First-principles data

Within GGA-PBEsol, Sc2SeP (P63/mmc) is found to have a unit-cell volume of 151.7 Å³ and a number of formula units Z of 2.